| compound | symmetry | system | measured | method | result |
|---|---|---|---|---|---|
| Ca2Pd4Ge3 | Cmcm | - | - | r2SCAN meta-GGA | formation energy -0.63 eV/atom |
| Pd6In2H (palladium indium hydride) | No. 225 | - | - | r2SCAN meta-GGA | volume 14.4 Å³/atom |
| InCrO3 (indium chromium oxide) | No. 148 | - | - | r2SCAN+U | electrons per atom (filled shells, O 2p) 5.0; band centre from the valence band top (filled shells, O 2p) -3.40 eV |
| Ti-Mo-Ga compound Ti3MoGa2 | No. 123 | - | - | r2SCAN meta-GGA | bulk modulus 139 GPa |
| Ti4CrN4 (titanium chromium nitride) | No. 87 | ε_biax = +3.6% in the (001) plane | - | HISS | density of states within about 0.2 eV of the Fermi level 0.279 states/eV per atom; spin polarisation near the Fermi level 14.23 %; largest spin moment on one atom 3.031 μB; energy relative to the unstrained cell 33.92 meV/atom; mean in-plane stress, positive in tension 13.64 GPa |
| Si (elemental silicon) | No. 11 | - | Si (adamantine, Fd-3m): band gap = 1.12 eV (300 K) | N12-SX | calculated band gap 0.88 eV |
| Cs2NaYAt6 | Fm-3m | - | - | r2SCAN+rVV10 | mean electron effective mass 1.60 m_e |
| BaPt3P (barium platinum phosphide) | No. 129 | - | - | r2SCAN meta-GGA | shear modulus 48.6 GPa; Young's modulus 130 GPa; Poisson ratio 0.33; density 12.8 g/cm³; hydrostatic bulk modulus 128 GPa; universal anisotropy index 0.08 |